First-principles data

According to PBEsol, Au3Ag2Cu2Al2 (space group P3m1, trigonal) has a conventional cell volume of 136.7 Å³ and a number of formula units Z of 1. According to PBEsol, ScTiAuGa (space group P4mm, tetragonal) has a conventional cell volume (4 atoms) of 68.11 Å³. At the r²SCAN+rVV10+SOC level, Tl2Ga2Se3Te (space group R3m, rhombohedral) shows a unit cell volume (hexagonal axes) of 691.4 Å³ and a number of atoms in the cell of 24. At the r2SCAN level, Zr3InN (space group P4/mbm, tetragonal) shows a unit cell volume (10 atoms) of 183.7 Å³. At the PBE level, CaCd2As2 (space group P-3m1, trigonal) shows a unit-cell volume (Z = 1) of 124.2 Å³. At the PBEsol level, Mo2C (space group Pnnm, orthorhombic) shows a cell volume of 73.08 Å³ and a number of formula units Z of 2. According to r2SCAN, GaAl2P2As (space group Imm2, orthorhombic) has a volume of the conventional unit cell of 255.9 Å³, a number of atoms in the cell of 12 and a volume per atom of 21.33 Å³. At the r2SCAN level, Y2Mn2Co15 (space group R-3m, rhombohedral) shows a volume of the conventional unit cell (hexagonal axes, Z = 3) of 733.0 Å³. According to r2SCAN, Mg8Ag6AlSn (space group I4/mmm) has a unit cell volume of 602.2 Å³ and a number of atoms in the cell of 32. At the r2SCAN level, LaSi (space group Cmcm, orthorhombic) shows a volume of the conventional unit cell (Z = 4) of 207.4 Å³. According to HSE06, SrLaAlO4 (space group Cmcm) has a unit-cell volume (Z = 4) of 352.8 Å³. According to PBEsol, CoNiAl2 (space group Amm2, orthorhombic) has a conventional cell volume (8 atoms) of 96.46 Å³. At the r2SCAN level, Pd2InGa (space group P6_3/mmc, hexagonal) shows a unit cell volume of 137.2 Å³, a number of formula units Z of 2 and a volume per atom of 17.15 Å³. According to r2SCAN, Zn2GeO4 (space group P4_122, tetragonal) has a cell volume V (28 atoms) of 290.9 Å³. At the r2SCAN level, K2Ca2(SO4)3 (space group P2_12_12_1, orthorhombic) shows a volume of the conventional unit cell of 1096 Å³ and a number of formula units Z of 4. At the LDA level, SnGe2Te3 (space group I4/mmm, tetragonal) shows a unit cell volume of 327.4 Å³, a number of atoms in the cell of 12 and a volume per atom of 27.28 Å³.